Calculated properties

single-layer GaS supported on Ir(111) was studied in r²SCAN+rVV10, where its ideal work of separation (unrelaxed) equals 0.866 J/m2, its height of the monolayer above the substrate surface equals 2.31 angstrom, its contact work function equals 5.63 eV and its vacuum level with the sheet relative to that without it equals -1.17 eV.
single-layer PtTe2 supported on WSi2(110) was studied in r²SCAN+rVV10, where its ideal work of separation (unrelaxed) equals 1.39 J/m2, its height of the monolayer above the substrate surface equals 2.63 angstrom and its contact work function equals 4.26 eV.
Within r²SCAN+rVV10, single-layer PtS2 supported on Bi(01-12) is found to have an ideal work of separation (unrelaxed) of 0.380 J/m2, a height of the monolayer above the substrate surface of 3.31 angstrom and a contact work function of 4.20 eV.
Within r²SCAN+rVV10, single-layer PtTe2 supported on Ti3C2Cl2 is found to have an ideal work of separation (unrelaxed) of 0.236 J/m2, a height of the monolayer above the substrate surface of 3.60 angstrom, a contact work function of 4.53 eV and a vacuum level with the sheet relative to that without it of 0.108 eV.
Within r²SCAN+rVV10, single-layer SnO supported on RhTe2 is found to have an ideal work of separation (unrelaxed) of 0.347 J/m2, a height of the monolayer above the substrate surface of 3.137 angstrom, a contact work function of 5.201 eV and a vacuum level with the sheet relative to that without it of -0.842 eV.
Within r²SCAN+rVV10, single-layer phosphorene supported on Mg(10-10) is found to have an ideal work of separation (unrelaxed) of 0.766 J/m2, a height of the monolayer above the substrate surface of 2.47 angstrom, a contact work function of 3.76 eV and a vacuum level with the sheet relative to that without it of 0.683 eV.